{"compound": "wurtzite AlN", "system": "interstitial Ag", "method": "r²SCAN with HSE06 band edges", "transition level above valence band (+3/+2) [eV]": 0.11, "transition level below conduction band (+3/+2) [eV]": 5.49, "transition level above valence band (+2/+1) [eV]": 1.22, "transition level below conduction band (+2/+1) [eV]": 4.38, "transition level above valence band (+1/0) [eV]": 4.37, "transition level below conduction band (+1/0) [eV]": 1.23}